DFT results

Q: What does DFT (r2SCAN) give for VRhAl2 [P4/mmm]?
A: The magnetization M is 0.0 μB per atom.

Task: estimate the r2SCAN+rVV10 with HSE06 band edges result for C2/c GdNbO4(22-1) on C2/c BiO2(111) (remark: 4f levels left out).
Answer: Ev(GdNbO4) - Ev(BiO2) -0.32 eV and Ec(GdNbO4) - Ec(BiO2) 2.55 eV